DFT results

ScNiPd (C2/m, monoclinic) was studied in r²SCAN, where its volume of the conventional unit cell (Z = 4) equals 179.3 Å³.

Within GGA-PBEsol, YScAl2N4 (I-4m2, tetragonal) is found to have a volume of the conventional unit cell (Z = 2) of 173.7 Å³.

HfTiSn4 (I422, tetragonal) was studied in PET-OMat-S (machine-learned potential), where its volume of the conventional unit cell equals 288.7 Å³ and its number of formula units Z equals 2.

Within r2SCAN+rVV10, C12H4O2S5 (P-1, triclinic) is found to have a volume of the conventional unit cell of 585.6 Å³ and a number of formula units Z of 2.

Gd2GeSi (Amm2, orthorhombic) was studied in PET-OMat-S (machine-learned potential), where its volume of the conventional unit cell equals 185.3 Å³, its number of formula units Z equals 2 and its volume per atom equals 23.16 Å³.

AgAu6Zn3 (P2_1/m, monoclinic) was studied in r²SCAN, where its volume of the conventional unit cell equals 327.6 Å³, its number of formula units Z equals 2 and its volume per atom equals 16.38 Å³.

Within r²SCAN, Mg5Zn (Pmma, orthorhombic) is found to have a volume of the conventional unit cell (Z = 2) of 251.8 Å³.

MnBe3Se4 (P-43m, cubic) was studied in SevenNet-l3i5 (machine-learned potential) (remark: not the ground state), where its volume of the conventional unit cell equals 157.4 Å³ and its number of formula units Z equals 1.

NiInO3 (R3, rhombohedral) was studied in r2SCAN+U, where its volume of the conventional unit cell (hexagonal axes, 30 atoms) equals 325.2 Å³.

Within HSE, Li3NbSe4 (P-43m, cubic) is found to have a volume of the conventional unit cell of 248.1 Å³ and a number of formula units Z of 1.

Within r2SCAN+rVV10, Ca3In3S3ICl2 (Cm, monoclinic) is found to have a volume of the conventional unit cell (24 atoms) of 703.1 Å³.

zincblende CdTe (F-43m, cubic) was studied in PBEsol+D3(BJ), where its volume of the conventional unit cell equals 263.4 Å³ and its number of atoms in the cell equals 8.